Computed values

We ran r²SCAN0 on Ba2MgF6 (space group P-3m1) and found that its net moment is 0.00 μB/formula unit.
We ran r²SCAN on PPt5Zn (space group P4/mmm) and found that its net moment is 0.00 μB/formula unit.
When LaNi9In2 (space group P4/mbm) is calculated with PBEsol (remark: other calculations of this phase find no net moment), the net moment is 1.15 μB/formula unit.
We ran r²SCAN on Y3CuO5 (space group P1) and found that its net moment is 0.00 μB/formula unit.
When monoclinic Ni3Ta is calculated with vdW-DF-cx, the net moment is 0.00 μB/formula unit.
We ran WC on Ba2MnO6Sn (space group Fm-3m) (remark: not the ground state) and found that its net moment is 3.00 μB/formula unit.
We ran r²SCAN+rVV10 on Pd4Th3 (space group R-3) and found that its net moment is 0.00 μB/formula unit.
We ran r²SCAN on MnFe3Si8 (space group P4/mmm) and found that its net moment is 1.20 μB/formula unit.
When Mn2Pt3 (space group I4/mmm) is calculated with BEEF-vdW (remark: not the ground state), the net moment is 8.92 μB/formula unit.
We ran r²SCAN on Mn6ZnGe (space group P-6m2) (remark: another spin order may be lower) and found that its net moment is 12.13 μB/formula unit.
We ran r²SCAN+U on InGaTiO5 (space group P-1) and found that its net moment is 0.00 μB/formula unit.
We ran HSE06 on F2K2O5SrTc2 (space group I4/mmm) and found that its net moment is 0.00 μB/formula unit.